When the N6 Re4 V3(0001) surface (P6̄m2) is calculated with PBEsol, the workfunction is 6.59 eV.
When a (010) film of HfAuN (about 10 Å thick (on the ordered crystal's own axes)) is calculated with HSE06, the workfunction is 3.90 eV.
When a sheet of TaMoS3Se (Cm) (2 layers) is calculated with HISS (remark: doubtful), the workfunction is 6.16 eV.
When the As1 Sb1 Sn1 Zn1(0001) surface (R3m) (outermost layer Zn, subsurface As) is calculated with r²SCAN+rVV10, the workfunction is 3.28 eV.
We ran LDA on the In2 N1 Ni6(111) surface (Fm3̄m) (t_film = 17.3 Å) and found that its workfunction is 4.89 eV.
When the Cu1 Ni3(101̄1) surface (P6̄m2) (outermost layer Ni, subsurface Ni and Cu) is calculated with r2SCAN, the workfunction is 4.70 eV.
When the Ta4 W3(105) surface (I4/mmm) is calculated with r2SCAN, the workfunction is 4.60 eV.
We ran r2SCAN on the Co1 Fe2 Rh1(110) surface (P4/mmm) and found that its workfunction is 4.83 eV.
We ran r2SCAN on the (130) surface of Hf3FeN (Cmcm) and found that its workfunction is 3.91 eV.
We ran r2SCAN on the Heusler Co₂MnSi(110) surface and found that its workfunction is 4.71 eV.
We ran PBEsol on the (100) surface of Zr2AuAg (I4/mmm) (10.6 Å film) and found that its workfunction is 3.86 eV.
When the Ni2 P2 Zr1(101) surface (I4/mmm) (outermost layer Ni, subsurface P) is calculated with r2SCAN, the workfunction is 4.61 eV.